Simulation summary

ordered TaAs0.5P0.5 [Imm2] by LAK -> volume 16.9 Å³ per atom
C7H7BO3 [Cc] by r²SCAN+rVV10 -> energy above hull 208 meV/atom, cohesive energy 5.23 eV/atom, density 1.53 g/cm³